Simulation summary

PdNiSn (No. 129) was studied in HSE06 hybrid DFT (remark: without LO-TO splitting), where its highest Γ-point phonon frequency equals 242 1/cm.
La2Pd3Sn2 (No. 12) was studied in r2SCAN meta-GGA, where its g(E_F) equals 0.39 per eV per atom.
C9H7Br2NO2 (Cc) was studied in r2SCAN+rVV10, where its zz component of the N electric-field-gradient tensor in its principal axis system equals -7.53 ×10²¹ V/m², its η_Q(N) equals 0.07, its magnitude of C_Q(N) equals 3.72 MHz and its highest N NQR frequency equals 2.85 MHz.
La2Pd3InAl4 (P-4m2) was studied in r2SCAN meta-GGA, where its magnitude of C_Q(In) equals 192 MHz and its highest In NQR frequency equals 32.1 MHz.
ScIrSb (Pnma) was studied in r2SCAN meta-GGA, where its g(E_F) equals 0.42 per eV per atom.
Within r2SCAN+rVV10, amorphous Si0.55La0.26Zr0.19OxNy (N/(N+O) = 0.35) (remark: a learned potential made the glass; this method failed its lab check; its conductivities tend to be low) is found to have an Allen-Feldman thermal conductivity at 600 K of 0.852 W m⁻¹ K⁻¹.
Within GGA-PBEsol, Ba3W2O9 (No. 166) is found to have a lowest optical phonon frequency at Γ (imaginary shown as negative) of 61.77 1/cm, a κ_l,avg (300 K) of 2.945 W m⁻¹ K⁻¹, a basal-plane (⊥ c) lattice thermal conductivity at T = 300 K of 3.437 W m⁻¹ K⁻¹, a c-axis lattice thermal conductivity at 300 K of 1.961 W m⁻¹ K⁻¹ and a mean phonon thermal conductivity κ_ph at 300 K, excluding phonon-isotope scattering of 2.950 W m⁻¹ K⁻¹.
Within r2SCAN+rVV10, Cs2PdBi2 (Cmcm) is found to have a mean onsite force constant of the cesium atoms of 24 N/m, a mean onsite force constant of the palladium atoms of 88 N/m and a mean onsite force constant of the bismuth atoms of 89 N/m.
Holes in Zn2SnSiAs4 (I-42m) was studied in HSE06+SOC, where its absolute Seebeck coefficient S(T = 900 K) at doping level N = 1e+18 cm⁻³ equals 277 μV/K, its absolute Seebeck coefficient S(T = 900 K) at doping level N = 1e+19 cm⁻³ equals 424 μV/K, its absolute Seebeck coefficient S(T = 900 K) at doping level N = 1e+20 cm⁻³ equals 248 μV/K and its absolute Seebeck coefficient S(T = 900 K) at doping level N = 1e+21 cm⁻³ equals 113 μV/K.
Within r2SCAN shifted to the HSE06 gap, half-Heusler ScNiSb is found to have a refractive index extrapolated to infinite wavelength of 3.97, an ion-clamped dielectric constant of 15.8, a refractive index n (λ = 589 nm) of 4.78, a direct absorption edge (α = 1 μm⁻¹) of 1.55 eV, a computed optical absorption onset relative to E_g of 1.16 eV and a direct absorption edge (α = 10 μm⁻¹) of 1.58 eV.
Within HSE06 hybrid DFT, monoclinic gallium oxide ((010) biaxial strain, ε_∥ = +3%, ε_⊥ = 0) is found to have a computed electronic band gap of 3.59 eV. Measurements on unstrained Ga2O3 (C2/m) find a band gap of 4.87 eV (single crystal).
A (11-20)-oriented slab of TiVC2 (film thickness ~7 Å, plane indexed on the ordered lattice, W replacing the outermost V atoms) was studied in GGA-PBEsol, where its computed electronic band gap equals 0.00 eV.
Within r2SCAN+rVV10, RbSrNpBr6 (No. 163) is found to have a hull distance of 70 meV/atom, a cohesive energy of 3.92 eV per atom, a ρ of 4.11 g/cm^3 and a heat of formation with spin-orbit effects included of -2.044 eV per atom.
Li3Fe2GaO6 (No. 164) was studied in HSE06 hybrid DFT, where its largest absolute integrated magnetization in any Fe atomic sphere equals 4.04 Bohr magnetons and its largest absolute integrated magnetization in any O atomic sphere equals 0.33 Bohr magnetons.
Within r2SCAN+rVV10 shifted to the HSE06 gap, SnNbF7 (P21/m) is found to have a RI at 589 nm (24° from the c axis) of 1.82, a RI at 589 nm (vibration direction 20° from a) of 1.83 and an index of refraction for b-polarized light (589 nm) of 1.84.
H in an interstitial position in 2H-tungsten ditelluride (No. 194) was studied in r2SCAN+rVV10 with HSE06 band edges, where its (0/1+) charge transition level above the VBM equals 0.90 eV and its donor ionization energy (0/1+) equals 0.34 eV.
P-type transport in CaRh2O4 (No. 227) was studied in r2SCAN+SOC (remark: The undoped crystal's own electrons and holes change the coefficient by 10 μV/K or more up to 10¹⁸ per cm³ at 900 K, and the second set's often at heavier doping and lower temperature too. Those values hang on the gap, and on giving electrons and holes the same relaxation time. r2SCAN usually makes a gap too narrow. HSE06 gives these bands a gap of 3.12 eV), where its peak thermoelectric power factor per relaxation time at 300 K equals 16 ×10¹⁰ W/(m K² s), its peak thermoelectric power factor per relaxation time at 600 K equals 19 ×10¹⁰ W/(m K² s) and its peak thermoelectric power factor per relaxation time at 900 K equals 21 ×10¹⁰ W/(m K² s).
Within r2SCAN meta-GGA, Ti2NbP (Pnma) is found to have a distance between the nearest titanium and phosphorus atoms of 2.48 Å and a distance between the nearest niobium and phosphorus atoms of 2.59 Å.
Within r2SCAN meta-GGA, ScAgCuAl (No. 216) is found to have a bulk modulus K of 110 GPa.
Within MACE-MPA-0 (machine-learned potential), Ta7Si (No. 139) is found to have an arithmetic mean of the Voigt and Reuss shear moduli of 38.46 GPa, a VRH-averaged elastic modulus E of 108.6 GPa, an elastic constant C11 of 280.7 GPa, an elastic constant C12 of 153.9 GPa, an elastic constant C13 of 191.9 GPa and an elastic constant C33 of 220.6 GPa.
MnNiSb4 (P2/m) was studied in r2SCAN meta-GGA, where its maximum sphere-projected spin moment equals 3.47 Bohr magnetons.
Within r2SCAN+rVV10 with HSE06 band edges, Sb replacing Te in NaCl-type strontium telluride is found to have a number of unpaired electrons in the +1 charge state of 2, a number of unpaired electrons in the 0 charge state of 1 and a number of unpaired electrons in the -1 charge state of 0.00.
Within HSE06 hybrid DFT, Mg replacing Li in K2LiGaF6 (No. 225) is found to have a (1-/1+) charge transition level above the VBM of 7.63 eV and a (1-/1+) charge transition level below the CBM of 1.40 eV.
MnCoGe4 (I4/m) was studied in r2SCAN meta-GGA, where its G equals 60 GPa and its Young's modulus (Y) equals 150 GPa.